Computed values

crystalline AlHf on amorphous HfSiO4 with 4.5 O/nm² between them was studied in DFT (r2SCAN) (remark: a learned potential made the glass; this method failed its lab check), where its WF_eff equals 3.786 eV. Within DFT (r2SCAN), Ba3Mg2Cu2P4 (P-3m1) is found to have a highest polar longitudinal optical phonon frequency of 368 cm⁻¹. ordered AgInSe0.5S1.5 (No. 5) was studied in r2SCAN + SOC (remark: The undoped crystal's own electrons and holes change the coefficient by 10 μV/K or more up to 10¹⁹ per cm³ at 900 K, and the second set's often at heavier doping and lower temperature too. Those values hang on the gap, and on giving electrons and holes the same relaxation time. r2SCAN usually makes a gap too narrow. HSE06 gives these bands a gap of 1.36 eV), where its undoped thermopower at 600 K with ∇T along the direction of best electrical conduction equals -421 uV/K, its undoped thermopower at 900 K with ∇T along the direction of best electrical conduction equals -306 uV/K, its thermoelectric power of the undoped crystal along its second-best conducting axis at 600 K equals -481 uV/K, its thermoelectric power of the undoped crystal along its second-best conducting axis at 900 K equals -324 uV/K, its Seebeck coeff. (intrinsic, 3rd most conductive direction, 600 K) equals -490 uV/K and its Seebeck coeff. (intrinsic, 3rd most conductive direction, 900 K) equals -326 uV/K. Pb2CdO2I2 (No. 12) was studied in r2SCAN+rVV10, where its density of states effective mass of holes equals 1.4 m₀, its N_V (300 K) equals 4.2e+19 per cm³ and its valence-band separation E_v1 − E_v2 equals 0.19 eV. La6Al2Ge (P-62m) was studied in DFT (r2SCAN), where its n(La 5d) per atom summed over filled states equals 2.2, its La 5d-band center vs. E_F (occupied states) equals -1.31 eV, its n(La 4f) per atom summed over filled states equals 0.1, its La 4f-band center vs. E_F (occupied states) equals -0.93 eV, its n(Al 3p) per atom summed over filled states equals 2.1 and its Al 3p-band center vs. E_F (occupied states) equals -1.06 eV. Within r2SCAN+U+rVV10, MnICl3 (No. 14) is found to have a n(Mn 3d) per atom summed over filled states of 5.1, a Mn 3d-band center vs. E_F (occupied states) of -4.13 eV, a n(I 5p) per atom summed over filled states of 4.8, an I 5p-band center vs. E_F (occupied states) of -1.78 eV, a n(Cl 3p) per atom summed over filled states of 5.5 and a Cl 3p-band center vs. E_F (occupied states) of -2.87 eV. Within hybrid DFT (HSE06), C54-titanium disilicide (+2% biaxial strain parallel to (010)) is found to have a mean density of states in a window of roughly ±0.2 eV centred on E_F of 0.296 states/eV per atom. Within DFT (r2SCAN), N 1s in ZnC4N6 (zinc dicyanamide) (No. 62) (reference: TiN, in space group 225) is found to have a binding energy relative to the valence band maximum of 397.39 eV, a XPS binding energy shift of 0.22 eV, a ΔBE (initial-state contribution) of -2.24 eV and a final-state contribution to the core-level shift of 2.46 eV. Pd7Se4 (010) [P21212] deposited on PtF4 (110) [Fdd2] was studied in r2SCAN+rVV10 with HSE06 band edges (remark: this method failed a lab check: a barrier's change between two metals on one substrate), where its n-type SBH equals 0.85 eV and its p-type SBH equals 2.45 eV. NbTiMoCo (No. 99) was studied in PBEsol+DMFT, where its largest paramagnetic-state d-shell local moment at long times equals 0.279 Bohr magnetons, its maximum equal-time d-shell moment equals 1.730 Bohr magnetons and its m*/m_band equals 1.276. Within r2SCAN with HSE06 band edges, O vacancy in Na8Ga2O7 (P21/c) (site 4e at 0.04 0.65 0.61) (remark: further charges may be stable) is found to have an unpaired-electron count n_unp at a net charge of +2 of 0.00, an unpaired-electron count n_unp at a net charge of +1 of 1 and an unpaired-electron count n_unp at a net charge of 0 of 0.00. RbCeSeS (No. 160) was studied in r2SCAN+rVV10, where its effective mass of conduction electrons within the a–b plane equals 11 m₀ and its electron effective mass along the c axis equals 15 m₀.